crystal & space group & method & mean atomic volume [Å³/atom] \\
\hline
Ca3Au4Sn2 & C2/m & r2SCAN meta-GGA & 24 \\